At the LDA level, Hf2GeSb3 (space group P-4m2) shows a unit cell volume of 128.3 Å³ and a number of atoms in the cell of 6.
At the r2SCAN level, Y5Pd4Au (space group P4/mmm) shows a unit cell volume of 217.4 Å³ and a number of formula units Z of 1.
At the rVV10 level, Pt3TiTeSe7 (space group Cm) shows a unit cell volume (Z = 2) of 556.4 Å³.
According to r2SCAN, CaHgSn6 (space group Fm-3m) has a unit cell volume of 860.5 Å³ and a number of atoms in the cell of 32.
At the r2SCAN level, Zr3As3Te (space group I-43m) shows a unit cell volume (Z = 8) of 1305 Å³.
According to LDA, Ti6RhPd (space group Pm-3) has a unit cell volume of 119.5 Å³ and a number of atoms in the cell of 8.
At the MACE-MPA-0 (machine-learned potential) level, Ti4In3 (space group P6/mmm) shows a unit cell volume of 135.9 Å³, a number of atoms in the cell of 7 and a volume per atom of 19.42 Å³.
At the HSE06 level, BaBiPO6 (space group P312) shows a unit cell volume of 130.2 Å³, a number of atoms in the cell of 9 and a volume per atom of 14.47 Å³.
At the r2SCAN level, Cd2ZnS2Te (space group P3m1) shows a unit cell volume of 158.6 Å³ and a number of atoms in the cell of 6.
At the PBEsol level, GdAg2Zn (space group C2/c) shows a unit cell volume of 312.9 Å³, a number of formula units Z of 4 and a volume per atom of 19.55 Å³.
According to Stillinger-Weber (force field), CdHg3Se2S2 (space group Cmm2) has a unit cell volume of 423.9 Å³ and a number of atoms in the cell of 16.
At the PBEsol level, Zr3Ta2AlC2 (space group P3m1) shows a unit cell volume (8 atoms) of 129.6 Å³.
According to PBE, NbNi2Zn (space group P4/mmm) has a unit cell volume (Z = 1) of 53.20 Å³ and a volume per atom of 13.30 Å³.
At the r2SCAN+U+rVV10 level, NiFeCl6 (space group C2/m) shows a unit cell volume of 361.3 Å³ and a number of atoms in the cell of 16.
At the PET-MAD-S 1.6 (machine-learned potential) level, PbZnS2 (space group P3m1) (remark: doubtful: it relaxed to a cell whose proportions differ from the given one's by over 8%) shows a unit cell volume of 293.5 Å³, a number of formula units Z of 3 and a volume per atom of 24.45 Å³.
At the PBEsol level, Ca2IrGaN (space group P4/mmm) shows a unit cell volume of 92.59 Å³ and a number of atoms in the cell of 5.
At the GFN1-xTB (tight binding) level, SnGeSi6 (space group P-42m) shows a unit cell volume of 186.3 Å³, a number of formula units Z of 1 and a volume per atom of 23.29 Å³.
According to LDA, Rb2SF4Br2 (space group I4/mmm) has a unit cell volume of 407.3 Å³, a number of atoms in the cell of 18 and a volume per atom of 22.63 Å³.
At the MACE-MPA-0 (machine-learned potential) level, Sr2NiMoO6 (strontium nickel molybdate) (space group I4/m) (remark: not the ground state) shows a unit cell volume (20 atoms) of 254.6 Å³ and a volume per atom of 12.73 Å³.
According to PBE, SnHfO2S (space group P4/mmm) has a unit cell volume (5 atoms) of 88.07 Å³.
At the rigid-ion Morse (force field) level, SnSiO4 (space group P21) (remark: doubtful: it relaxed to a cell whose proportions differ from the given one's by over 8%) shows a unit cell volume of 174.1 Å³ and a number of formula units Z of 2.
At the PBEsol level, CdCl2 (cadmium chloride) (space group Fdd2) shows a unit cell volume (Z = 8) of 733.2 Å³ and a volume per atom of 30.55 Å³.
According to LDA, B1 hafnium nitride has a unit cell volume of 88.94 Å³, a number of formula units Z of 4 and a volume per atom of 11.12 Å³.
At the PBE+U level, Pd2CrO4 (space group Fd-3m) shows a unit cell volume (Z = 8) of 682.1 Å³.